DFT results

r2SCAN+rVV10 gives In (101) bonded to IrO2 (101) (rutile structure) a separation between the metal and substrate slabs of 1.39 angstrom.